DFT results

C12H12CdI2N2 [C2/c, no. 15] was studied in r²SCAN+rVV10, where its energy above hull equals 136 meV/atom, its cohesive energy equals 4.76 eV/atom, its density equals 2.58 g/cm³ and its formation energy with spin-orbit coupling equals -0.130 eV/atom. Within r²SCAN+rVV10, GdI2Cl [C2/m, no. 12] is found to have an energy above hull of 38 meV/atom, a cohesive energy of 4.05 eV/atom, a density of 4.55 g/cm³ and a formation energy with spin-orbit coupling of -1.910 eV/atom. Within r²SCAN+rVV10, GeSbTe3 [R-3, no. 148] is found to have an energy above hull of 0.0 meV/atom, a cohesive energy of 2.98 eV/atom, a density of 5.86 g/cm³ and a formation energy with spin-orbit coupling of -0.103 eV/atom. Within r²SCAN, RbLiScF5 [C2/c, no. 15] is found to have an energy above hull of 28 meV/atom, a cohesive energy of 5.04 eV/atom and a density of 3.06 g/cm³. KZr(HPO4)(PO4) [P2/c, no. 13] was studied in r²SCAN, where its energy above hull equals 5 meV/atom, its cohesive energy equals 5.61 eV/atom and its density equals 2.83 g/cm³. Within r²SCAN+rVV10, RbLiHfSe3 [P21/m] is found to have an energy above hull of 0.0 meV/atom, a cohesive energy of 4.43 eV/atom, a density of 5.30 g/cm³ and a formation energy with spin-orbit coupling of -1.553 eV/atom. AgCuF3 [C2/m] was studied in r²SCAN, where its energy above hull equals 17 meV/atom, its cohesive energy equals 3.44 eV/atom and its density equals 5.90 g/cm³. Within r²SCAN+rVV10, C12H12BrPS [P-1, no. 2] is found to have an energy above hull of 179 meV/atom, a cohesive energy of 4.78 eV/atom and a density of 1.66 g/cm³. Cs3NaAg2As2 [Pm] was studied in r²SCAN+rVV10, where its energy above hull equals 51 meV/atom, its cohesive energy equals 2.43 eV/atom and its density equals 4.86 g/cm³. Within r²SCAN+rVV10, K2TlRuBr6 [P-1, no. 2] is found to have an energy above hull of 55 meV/atom, a cohesive energy of 3.08 eV/atom, a density of 4.44 g/cm³ and a formation energy with spin-orbit coupling of -1.084 eV/atom. Within r²SCAN, PrZn3As3 [P6_3/mmc, no. 194] (remark: 4f levels left out) is found to have an energy above hull of 0.0 meV/atom and a density of 6.00 g/cm³. Within r²SCAN, LiTi2N3 [Immm, no. 71] is found to have an energy above hull of 0.0 meV/atom, a cohesive energy of 5.83 eV/atom and a density of 4.31 g/cm³. Rb2ReBr4F2 [C2/m, no. 12] was studied in r²SCAN+rVV10, where its energy above hull equals 42 meV/atom, its cohesive energy equals 3.64 eV/atom, its density equals 4.73 g/cm³ and its formation energy with spin-orbit coupling equals -1.701 eV/atom. C2H7NS [Cc, no. 9] was studied in r²SCAN+rVV10, where its energy above hull equals 79 meV/atom, its cohesive energy equals 3.81 eV/atom and its density equals 1.25 g/cm³. C16H8Br2N2 [Cc] was studied in r²SCAN+rVV10, where its energy above hull equals 397 meV/atom, its cohesive energy equals 5.38 eV/atom and its density equals 1.94 g/cm³. AmNbO4 [P2/c, no. 13] was studied in r²SCAN, where its energy above hull equals 6 meV/atom, its cohesive energy equals 6.52 eV/atom, its density equals 8.52 g/cm³ and its formation energy with spin-orbit coupling equals -3.199 eV/atom.